First-principles data

1. yttrium disilicide (10-11) (P6/mmm) deposited on tin dioxide (100) (P4_2/mnm): r2SCAN+rVV10 (remark: this method failed a lab check: work of separation) interfacial work of separation 1.85 J/m^2
2. hafnium nitride (100) (Fm-3m) deposited on aluminum nitride (10-10) (P6_3mc): r2SCAN+rVV10 (remark: this method failed a lab check: work of separation) interfacial work of separation 1.94 J/m^2
3. palladium(110) (Fm-3m) deposited on LaOS(110) (Cmce): r2SCAN+rVV10 (remark: this method failed a lab check: work of separation) interfacial work of separation 1.73 J/m^2
4. CoPt(001) (P4/mmm) deposited on ScPd3(100) (Pm-3m): r2SCAN+rVV10 interfacial work of separation 4.59 J/m^2, shortest interfacial contact distance 2.81 angstrom, work function difference (CoPt minus ScPd3) 1.11 eV
5. Zn(0001) on Pt2Si(101) (ThH2 structure): r2SCAN+rVV10 (remark: this method failed its lab check) interfacial work of separation 2.16 J/m^2, adhesion work (no more than twice the surface energy of the metal) 1.15 J/m^2, Young's contact angle 0 deg
6. calcium zirconate (001) (Pnma) deposited on copper indium sulfide (110) (I-42d), coincidence cell 2: r2SCAN+rVV10 interfacial work of separation 0.997 J/m^2, shortest interfacial contact distance 2.12 angstrom, potential step due to the interface dipole -0.977 eV
7. Pm-3m CoGa(110) on P6/mmm LaZn5(10-10): r2SCAN+rVV10 interfacial work of separation 2.82 J/m^2, shortest interfacial contact distance 2.36 angstrom, work function difference (CoGa minus LaZn5) 0.94 eV
8. Pt2Ge(11-21) (P-62m) deposited on gold(111) (Fm-3m): r2SCAN+rVV10 interfacial work of separation 2.39 J/m^2, shortest interfacial contact distance 2.57 angstrom, work function difference (Pt2Ge minus Au) -0.112 eV
9. molybdenum disilicide (001) (I4/mmm) deposited on hafnium nitride (100) (Fm-3m): r2SCAN+rVV10 interfacial work of separation 3.05 J/m^2, shortest interfacial contact distance 2.69 angstrom, work function difference (MoSi2 minus HfN) 2.37 eV
10. vanadium dihydride (111) (Fm-3m) deposited on SrGeTeO6(0001) (P312): r2SCAN+rVV10 (remark: this method failed a lab check: work of separation) interfacial work of separation 0.315 J/m^2
11. Fm-3m NaI(100) on P-1 Ca2V2O7(101): r2SCAN+rVV10 interfacial work of separation 0.318 J/m^2, shortest interfacial contact distance 2.29 angstrom, potential step due to the interface dipole 0.428 eV
12. Si3Ge(110) (P-4m2) [diamond structure (100)] deposited on Ba3W2O9(11-23) (R-3c): r2SCAN+rVV10 interfacial work of separation 0.473 J/m^2, shortest interfacial contact distance 1.67 angstrom, potential step due to the interface dipole 1.47 eV
13. gold(100) (Fm-3m) deposited on barium metaplumbate (121) (Imma): r2SCAN+rVV10 (remark: this method failed a lab check: work of separation) interfacial work of separation 1.46 J/m^2
14. antimony trisulfide (101) (Pnma) deposited on antimony selenide (101) (Pnma), coincidence cell 2: r2SCAN+rVV10 interfacial work of separation 0.540 J/m^2, shortest interfacial contact distance 3.19 angstrom, potential step due to the interface dipole 0.248 eV
15. gallium arsenide (110) (F-43m) deposited on tungsten diselenide (0001) (P6_3/mmc): r2SCAN+rVV10 interfacial work of separation 0.25 J/m^2, shortest interfacial contact distance 3.50 angstrom, potential step due to the interface dipole 0.02 eV
16. silver(110) (Fm-3m) deposited on AlInP2(100) (P-4m2) [zincblende (110)]: r2SCAN+rVV10 (remark: this method failed a lab check: work of separation) interfacial work of separation 1.41 J/m^2
17. I-42d AgInTe2(001) on F-43m SiGe(110): r2SCAN+rVV10 interfacial work of separation 1.31 J/m^2, shortest interfacial contact distance 2.42 angstrom, potential step due to the interface dipole 0.45 eV
18. potassium antimonide (10-11) (P6_3/mmc) deposited on cuprous chromite (1-102) (R-3m): r2SCAN+rVV10 interfacial work of separation 0.73 J/m^2, shortest interfacial contact distance 2.58 angstrom, potential step due to the interface dipole -2.18 eV
19. Fd-3m TiW(111) [bcc (111)] on P-3m1 MgI2(01-11): r2SCAN+rVV10 (remark: this method failed a lab check: work of separation) interfacial work of separation 1.27 J/m^2
20. P63/mmc InGaO3(11-20) on Fm-3m MgO(100): r2SCAN+rVV10 interfacial work of separation 1.05 J/m^2, shortest interfacial contact distance 2.19 angstrom, potential step due to the interface dipole 0.681 eV
21. cesium(111) (Im-3m) deposited on sodium phosphide (0001) (P6_3/mmc): r2SCAN+rVV10 (remark: this method failed a lab check: work of separation) interfacial work of separation 0.21 J/m^2
22. calcium sulfide (100) (Fm-3m) deposited on BaHfN2(001) (P4/nmm), coincidence cell 2: r2SCAN+rVV10 interfacial work of separation 0.389 J/m^2, shortest interfacial contact distance 3.13 angstrom, potential step due to the interface dipole 0.396 eV
23. LaZn(111) (Pm-3m) deposited on Ta4AlC3(0001) (P6_3/mmc): r2SCAN+rVV10 interfacial work of separation 3.19 J/m^2, shortest interfacial contact distance 2.77 angstrom, work function difference (LaZn minus Ta4AlC3) -1.55 eV
24. tungsten(111) (Im-3m) deposited on dihafnium sulfide (0001) (P6_3/mmc): r2SCAN+rVV10 interfacial work of separation 4.55 J/m^2, shortest interfacial contact distance 2.63 angstrom, work function difference (W minus Hf2S) -0.22 eV